Simulation summary

VWNbRu in F-43m by OFR2 → density of states within about 0.2 eV of the Fermi level 0.648 states/eV per atom
intermetallic Cu3Al4 in Ia-3d, No. 230 by r²SCAN → energy of formation -0.19 eV per atom